Computed values

r²SCAN with HSE06 band edges run on BO12S3Y (C2/c, monoclinic), oxygen vacancy defect, Wyckoff position 8f (0.15, 0.15, 0.32) (remark: further charges may be stable) finished: number of unpaired electrons (q = +2) = 0.00, number of unpaired electrons (q = +1) = 1, number of unpaired electrons (q = 0) = 0.00